DFT results

Pt2 Si2 Y1 (P4/nmm) | r2SCAN+rVV10 | unit cell volume (10 atoms): 170.2 Å³ | volume per atom: 17.02 Å³
Ba4 O6 Ru1 (R-3c) | r2SCAN | unit cell volume (hexagonal axes, Z = 6): 1149 Å³
Cu1 Pd1 (R-3m) | LDA | unit cell volume (hexagonal axes): 75.28 Å³ | number of atoms in the cell: 6 | volume per atom: 12.55 Å³
Al1 Cu1 Mg2 (P4mm) | PBEsol | unit cell volume: 69.11 Å³ | number of atoms in the cell: 4 | volume per atom: 17.28 Å³
hcp Cu (P63/mmc) | LDA | unit cell volume: 21.97 Å³ | number of atoms in the cell: 2
As2 Cd2 Sr1 (P-3m1) | PBE+D4 | unit cell volume: 128.7 Å³ | number of atoms in the cell: 5
Cu1 Ga2 Li1 O4 (Pc) | HSE06 | unit cell volume (Z = 2): 181.9 Å³ | volume per atom: 11.37 Å³
Zr3GeO8 (I-42m) | PBE | unit cell volume (Z = 2): 269.5 Å³ | volume per atom: 11.23 Å³
MgRh3 (Imm2) | r2SCAN | unit cell volume: 113.0 Å³ | number of atoms in the cell: 8
orthorhombic Fe2W3O12 | r2SCAN+U | unit cell volume: 1141 Å³ | number of atoms in the cell: 68
Ag4 Cu1 Se4 (P1) | r2SCAN+rVV10 | unit cell volume (9 atoms): 197.5 Å³
Li2 Nb3 Tc3 Te6 (P-6) | r2SCAN+rVV10 | unit cell volume: 328.6 Å³ | number of formula units Z: 1